Calculated properties

With r2SCAN+rVV10, we obtain for cadmium metaarsenate (CdAs2O6) (P63/mcm) a total magnetic moment per formula unit of 0.00 μB. With DFT-PBE, we obtain for LiPt3B (P-62m) a magnetic moment of 0.00 μB/formula unit. With DFT-r2SCAN, we obtain for ErZrRu2 (P4/mmm) (remark: 4f moments left out) a total spin moment of 0.00 μB/formula unit. Calculations on HfTeSe4 (P2/m) with r2SCAN+rVV10 yield a magnetic moment of 0.00 μB/formula unit. Calculations on MnNi6Ga (P4/mmm) with optPBE-vdW yield a magnetic moment per formula unit of 5.11 μB. Calculations on lead(II) chloride (PbCl2) (P63mc) with r2SCAN+rVV10 yield a magnetic moment of 0.00 μB/formula unit. With DFT-r2SCAN, we obtain for Ca3NiN3 (Cmcm) (remark: another spin order may be lower) a magnetic moment per formula unit of 1.16 μB. With DFT-HSE06, we obtain for CuIn3P2Te2 (P-4m2) a net magnetic moment of 0.00 μB per formula unit. With r2SCAN+rVV10, we obtain for MnCoBi3 (Cmmm) (remark: another spin order may be lower) a net moment of 4.48 μB/formula unit. Calculations on CoPtNi2Ag4 (I4mm) with DFT-PBEsol (remark: another spin order may be lower) yield a magnetic moment per formula unit of 2.53 μB. Calculations on CsLu4Ga3Sn2O15 (P3) with r2SCANh yield a net magnetic moment of 0.00 μB per formula unit. With DFT-r2SCAN, we obtain for TiIrO4 (Cmmm) a total spin moment per formula unit of 0.00 μB. Calculations on Cs4CuMnF8 (I4/mcm) with DFT-r2SCAN (remark: another spin order may be lower) yield a net magnetic moment of 5.99 μB per formula unit. Calculations on Li2HgSiTe4 (I-4) with DFT-HSE06 yield a total spin moment of 0.00 μB/formula unit. With DFT-r2SCAN, we obtain for Ca5B3N6 (Im-3m) a net moment of 0.00 μB per formula unit. Calculations on Tm5Ru2 (C2/c) with DFT-r2SCAN (remark: 4f moments left out) yield a net magnetic moment of 0.00 μB/formula unit. With HSEsol, we obtain for Sr4PbO5 (I4) a net magnetic moment of 0.00 μB per formula unit. Calculations on Ca2AgMn2V3O12 (I41/acd) with r2SCAN+U yield a net magnetic moment of 0.00 μB/formula unit. Calculations on Fe5Ni2 (R-3m) with DFT-r2SCAN yield a magnetic moment of 15.93 μB/formula unit. Calculations on TiMo2Co (Imm2) with WC (remark: another spin order may be lower) yield a net moment per formula unit of 1.28 μB. With DFT-r2SCAN, we obtain for NaLiCuF6 (P312) (remark: another spin order may be lower) a magnetic moment of 1.00 μB per formula unit. Calculations on BaCd2F7 (I4/mmm) with DFT-r2SCAN yield a magnetic moment of 1.0 μB/formula unit. With DFT-r2SCAN, we obtain for MgNi15Al4 (P4/mmm) a net magnetic moment of 4.94 μB/formula unit. With DFT (LDA), we obtain for CdCuSeSO8 (Cm) (remark: another spin order may be lower) a total spin moment per formula unit of 0.97 μB.